First-principles data

PdGeSeS2 in C2/m, vacancy on the selenium sublattice by HSE06 (remark: further charges may be stable) → acceptor ionization energy (0/−) 1.66 eV, trap depth E_c − E_t (0/−) 0.39 eV, trap level E_t − E_v (−/2−) 1.89 eV, trap depth E_c − E_t (−/2−) 0.15 eV
Cu3Au(111)/Mo2C(110) (ζ-Fe2N structure) by r2SCAN+rVV10 → work of interfacial separation per unit area 3.27 J/m², adhesion work (no more than twice the surface energy of the metal) 3.26 J/m², contact angle 0 deg, interfacial separation 1.77 angstrom
Ni6Si2P in P-62m by r²SCAN → lightness in the CIE L*a*b* color space 80, color coordinate a* 1, b* coordinate in CIELAB colour space 5, chroma (C*_ab) 5
Ca2SiS4 in Fddd by HSE06 → calculated band gap 3.72 eV